Calculated properties

We ran DFT (r2SCAN) on Ba₂Ir₂Cd (Immm) and found that its calculated band gap Eg is 0.00 eV.
We ran DFT (PBEsol) on TiTaRu₂ (P4/mmm) and found that its calculated band gap Eg is 0.00 eV.
We ran r2SCAN+rVV10 on Na₄ZnP₂ (R3̄m) and found that its calculated band gap Eg is 1.34 eV.
We ran hybrid DFT (HSE06) on AgAu₃Se₂ (R3̄m) and found that its calculated band gap Eg is 1.51 eV.
We ran DFT (r2SCAN) on NaLiBe₂As₂ (P4/nmm) and found that its calculated band gap Eg is 1.58 eV.
When Ca7Bi2S10 (R-3m) is calculated with hybrid DFT (HSE06), the calculated band gap Eg is 2.09 eV.
When B₂NP (P4̄m2) ((001) plane strained biaxially by -1%) is calculated with DFT (r2SCAN), the calculated band gap Eg is 1.46 eV.
We ran hybrid DFT (HSE06) on cupric telluride (P6̄m2) and found that its calculated band gap Eg is 0.00 eV.